We ran r²SCAN on Li2Ag2TiS4 (I-42m) (at 300 K) and found that its phonon frequency below which 50% of the heat is carried for a grain size of 100 nm is 33 cm⁻¹ and its phonon frequency below which 90% of the heat is carried for a grain size of 100 nm is 124 cm⁻¹.
We ran r2SCAN+rVV10 on C₁₀H₉Br₄N₃Pt (P2₁/m, monoclinic) and found that its shortest N–H bond length is 1.02 Å, its shortest C–H bond length is 1.08 Å, its shortest C–N bond length is 1.35 Å, its shortest Pt–N bond length is 2.07 Å and its shortest Pt–Br bond length is 2.47 Å.